## RbPtO<sub>6</sub>I (space group P312)
DFT-PBEsol results
unit-cell volume: 148.8 Å³
number of formula units Z: 1